First-principles data

r²SCAN+DMFT at 600 K with a fixed double counting run on CoMn₂Ge (No. 44) finished: sensitivity of the electrical resistivity to a factor-of-ten decrease in the assumed scattering rate = 1 %, DMFT power factor in the paramagnetic state at 600 K = 0.0 μW/(cm K²), paramagnetic-state electron thermal conductivity at 600 K from dynamical mean-field theory = 8.8 W m-1 K-1
r²SCAN+DMFT at 600 K with a fixed double counting run on Fe2MnAl (I4/mmm) finished: sensitivity of the electrical resistivity to a factor-of-ten decrease in the assumed scattering rate = 8 %, DMFT power factor in the paramagnetic state at 600 K = 0.0 μW/(cm K²), paramagnetic-state electron thermal conductivity at 600 K from dynamical mean-field theory = 11.9 W m-1 K-1
r²SCAN+DMFT at 600 K with a fixed double counting run on CaLu2Co9 (R-3m) finished: sensitivity of the electrical resistivity to a factor-of-ten decrease in the assumed scattering rate = 33 %, paramagnetic-state electron thermal conductivity at 600 K from dynamical mean-field theory = 15.6 W m-1 K-1